Crystal, Space group, Case, Method, Remark, Result
RbMg4Sb3, P4/mmm, at 8 GPa, r²SCAN, -, volume 25.6 Å³ per atom
TlAlF4, P4/mmm, -, r²SCAN, -, Al–F nearest-neighbor distance 1.77 Å; Tl–F nearest-neighbor distance 2.93 Å
tetragonal InGaSb2(100) [zincblende (110)]/orthorhombic MoO3(100) heterojunction, -, -, r2SCAN+rVV10 with HSE06 band edges, -, valence-band offset (film minus the substrate) 2.53 eV; conduction-band offset (film minus the substrate) -0.56 eV
ordered Cd0.75Zn0.25S, P-43m, -, HSEsol, -, ε∞ 5.31; lowest zone-center optical phonon frequency 58 cm-1; wavenumber of the highest vibrational mode at the Brillouin zone center with TO–LO splitting 318 cm-1
Y2As4O9, P-1, -, r²SCAN, -, "B/G ratio 1.42; vl 4.16 km s⁻¹; transverse wave speed cT 2.51 km s⁻¹; Debye sound velocity vD 2.77 km s⁻¹; Debye temperature TD 337 K; κL,min 0.85 W m-1 K-1"
SrCa3U2N6, C2/m, -, r2SCAN shifted to the HSE06 gap, -, theoretical absorption onset energy minus bandgap 0.14 eV; optical absorption edge at 10 μm⁻¹ (direct transitions only) 3.93 eV; α_dir(589 nm) 0.00 per μm; photovoltaic efficiency limit of a 0.5 μm film from direct optical transitions 14.2 %
VNiAl2, P4/mmm, -, r²SCAN, -, "ωp 3.09 eV; vF,rms 3.23 ×10⁵ m/s; λ × ρ0 18.1 ×10⁻¹⁶ Ω m²; minimum unscreened plasma frequency 3.05 eV; largest principal value of ωp 3.18 eV; resistivity scaling figure of merit ρλ for the best axis 18.0 ×10⁻¹⁶ Ω m²"
Ti6NO, R-3, -, HSE06, -, average DOS within approximately ±0.2 eV of the Fermi level 0.323 states/eV per atom
La6Mg23Sb, Fm-3m, -, r²SCAN, -, La 5d PDOS at EF (states/eV/La atom) 1.47; La 4f PDOS at EF (states/eV/La atom) 0.099; Sb 5s PDOS at EF (states/eV/Sb atom) 0.010; Sb 5p PDOS at EF (states/eV/Sb atom) 0.059
NaV2O4, C2/c, -, r2SCANh, -, Debye temperature TD 516 K
BeCN2, I-4m2, S on N's site, r2SCAN with HSE06 band edges, -, "E_ZPL (hole capture, initial charge 0) 2.56 eV; classical hole capture barrier (q = 0) 0.02 eV"
CuAu-type In0.5Ga0.5P, -, -, HSE06 + spin-orbit coupling, -, ratio of a-axis electrical conductivity to relaxation time at 900 K without doping 0.00010 ×10¹⁸ per Ω m s; undoped electrical conductivity over relaxation time along the c axis at 900 K 8.4e-05 ×10¹⁸ per Ω m s
C17H38N4O3, P1, -, r2SCAN+rVV10, -, electron effective mass 9.00 m₀
Ca8Cu2Au, Cm, -, r²SCAN, -, g(EF) 0.83 per eV per atom
body-centered cubic Li(100)/tetragonal TaAs(001) interface, -, -, r2SCAN+rVV10, -, smallest cross-interface atomic separation 2.51 Å; ΔΦ (film relative to the substrate) -1.20 eV
tetragonal CuAl2(211)/rhombohedral KDyS2(10-14) interface, -, -, r2SCAN+rVV10, this method failed a lab check: work of separation, work of separation W_sep 0.89 J m⁻²
LaMgSi, P4/nmm, -, r²SCAN, -, magnetic moment 0.27 μ_B/atom
RbBO2, R-3c, n-type carriers, r2SCAN + spin-orbit coupling, -, peak thermoelectric power factor per relaxation time at room temperature 3.1 ×10¹⁰ W/(m K² s); peak thermoelectric power factor per relaxation time at 600 K 8.7 ×10¹⁰ W/(m K² s); peak thermoelectric power factor per relaxation time at 900 K 16 ×10¹⁰ W/(m K² s)
Sc7Ir2Te2, Imm2, -, r²SCAN, -, "ωp 1.40 eV; vF,rms 1.76 ×10⁵ m/s; λ × ρ0 48.3 ×10⁻¹⁶ Ω m²; minimum unscreened plasma frequency 0.62 eV; largest principal value of ωp 2.05 eV; resistivity scaling figure of merit ρλ for the best axis 24.0 ×10⁻¹⁶ Ω m²"
NiInSn, F-43m, -, r²SCAN, -, bulk elastic modulus 96 GPa
1T-GeS2, P-3m1, -, HSE06, -, theoretical direct band gap 1.97 eV
NaMn2Sb3O6, C2/m, -, r2SCAN+U, -, E_f -1.33 eV per atom
Cu2SnTe3, Imm2, -, r2SCAN + spin-orbit coupling, "The undoped crystal's own electrons and holes change the coefficient by 10 μV/K or more up to 10²⁰ per cm³ at 300 K, up to 10²⁰ at 600 K and up to 10²¹ at 900 K, and the second set's often at heavier doping and lower temperature too. Those values, of which some even have their sign reversed, hang on the overlap, and on giving electrons and holes the same relaxation time. r2SCAN can close a real gap. HSE06 gives these bands no gap", 300 K thermoelectric power (TEP) without doping 0 μV/K; 600 K thermoelectric power (TEP) without doping -7 μV/K; 900 K thermoelectric power (TEP) without doping -15 μV/K
C2/c GdNbO4(110) on R-3m LiRhO2(0001), -, -, r2SCAN+rVV10 with HSE06 band edges, 4f levels left out, valence-band offset (film minus the substrate) -1.79 eV; conduction-band offset (film minus the substrate) 0.01 eV
Tl2AgTeO6, R3, -, r²SCAN, -, E_f -0.78 eV per atom
FrNiCoF6, Imma, at 300 K, r2SCAN+U, -, lattice thermal conductivity κL 1.5 W m-1 K-1; lattice thermal conductivity κ_pure of isotopically pure material 1.5 W m-1 K-1; lattice contribution to the thermal conductivity with 100 nm grains 1.4 W m-1 K-1; phonon thermal diffusivity Dph 0.66 mm²/s; volumetric heat capacity at constant volume 2.33 MJ/(m³ K); heat-capacity-weighted anharmonic phonon linewidth as a percentage of frequency 4.2
Zr4O, R-3, -, r2SCAN+rVV10, -, magnetic moment 0.00 μ_B/atom
LiCu3MnTeO6, C2, -, r2SCAN+U, -, magnetic moment 0.00 μ_B/atom
TaZn12, I4/mmm, -, r²SCAN, "metallic, and in good metals electrons carry most of the heat", "B/G ratio 1.83; vl 4.78 km s⁻¹; transverse wave speed cT 2.69 km s⁻¹; Debye sound velocity vD 2.99 km s⁻¹; Debye temperature TD 368 K; κL,min 0.97 W m-1 K-1"
Mo2RhNi, Pmmm, -, PBEsol, -, E_f -0.10 eV per atom
Zn2Sn2As3P, C2, Al_{Sn}, HSE06, -, acceptor ionization energy (-/0) 0.02 eV; acceptor level (-/0) below Ec 0.95 eV
NiAs-type CoSe(10-11) slab, P6_3/mmc, "terminated by a half-occupied layer of Co, with Se beneath", r²SCAN, -, on-site magnetic moment μ of the outermost Co atoms 1.86 μB